{"formula": "C₂₀H₃₆NiS₈", "sg": "P1̄, no. 2", "xc": "r2SCAN+rVV10", "mean electron effective mass [electron masses]": 8.40}
{"formula": "CsHF", "sg": "C2/m", "xc": "PBEsol", "remark": "doubtful", "mean electron effective mass [electron masses]": 0.76}
{"formula": "C₃₂H₃₆Br₂N₄", "sg": "P1̄, no. 2", "xc": "r2SCAN+rVV10", "mean electron effective mass [electron masses]": 3.00}
{"formula": "CsO₄Os", "sg": "I4₁/a, no. 88", "xc": "r²SCAN", "mean electron effective mass [electron masses]": 5.80}
{"formula": "MoNa₃O₈Sc₃", "sg": "C2/m, no. 12", "xc": "r2SCAN+U", "mean electron effective mass [electron masses]": 3.00}
{"formula": "LuRb₂S₄Sc", "sg": "P3̄m1, no. 164", "xc": "r2SCAN+D3(BJ)", "mean electron effective mass [electron masses]": 0.78}
{"formula": "TlAgHfS3", "sg": "P21/m", "xc": "r²SCAN", "mean electron effective mass [electron masses]": 1.10}
{"formula": "Cs3K3MgF8", "sg": "R-3m", "xc": "r²SCAN", "mean electron effective mass [electron masses]": 0.71}
{"formula": "CaAlSnH", "sg": "P3m1", "xc": "PBEsol", "mean electron effective mass [electron masses]": 0.21}
{"formula": "C₄H₇BrINTe₂", "sg": "Cc, no. 9", "case": "at p = 9 GPa", "xc": "MS-B86bl", "mean electron effective mass [electron masses]": 1.40}
{"formula": "Ge₂MgO₇Ti", "sg": "C2, no. 5", "xc": "r²SCAN", "remark": "doubtful", "mean electron effective mass [electron masses]": 2.42}
{"formula": "ordered Rb₁.₅K₀.₅O", "sg": "C2/m, no. 12", "xc": "r2SCAN+rVV10", "mean electron effective mass [electron masses]": 0.38}
{"formula": "C₁₄H₂₀ClN", "sg": "P2₁, no. 4", "xc": "r2SCAN+rVV10", "mean electron effective mass [electron masses]": 5.80}
{"formula": "AgAuS", "sg": "P2₁/m, no. 11", "xc": "r2SCAN+rVV10", "mean electron effective mass [electron masses]": 0.14}
{"formula": "Al₂P₂Sr", "sg": "P6₃/mmc, no. 194", "xc": "r²SCAN", "mean electron effective mass [electron masses]": 0.38}
{"formula": "C₄H₅BrClN₃", "sg": "P1̄, no. 2", "case": "at p = 1 GPa", "xc": "rVV10", "remark": "doubtful", "mean electron effective mass [electron masses]": 4.07}